Simulation summary

1. ScHf3Ir2 in Pmc21: r²SCAN energy above hull (E_hull) 0.0 meV per atom, cohesive energy per atom 7.07 eV/atom, N(EF) 0.77 per eV per atom, bare Sommerfeld coefficient 10.92 mJ/(mol K²), density ρ 13.38 g cm⁻³, formation energy E_f calculated with spin–orbit coupling (SOC) -0.853 eV/atom
2. Ti8FeGa2 in Immm: r²SCAN energy above hull (E_hull) 56 meV per atom, cohesive energy per atom 4.58 eV/atom, N(EF) 0.61 per eV per atom, bare Sommerfeld coefficient 15.9 mJ/(mol K²), density ρ 5.44 g cm⁻³
3. Y6BiAs2S3 in C2/m: r²SCAN energy above hull (E_hull) 50 meV per atom, cohesive energy per atom 5.37 eV/atom, N(EF) 0.34 per eV per atom, bare Sommerfeld coefficient 9.6 mJ/(mol K²), density ρ 5.69 g cm⁻³, formation energy E_f calculated with spin–orbit coupling (SOC) -1.896 eV/atom
4. Al2 B1 Pt6 in No. 225: r²SCAN energy above hull (E_hull) 109 meV per atom, cohesive energy per atom 5.86 eV/atom, N(EF) 0.46 per eV per atom, bare Sommerfeld coefficient 9.63 mJ/(mol K²), density ρ 15.84 g cm⁻³, formation energy E_f calculated with spin–orbit coupling (SOC) -0.554 eV/atom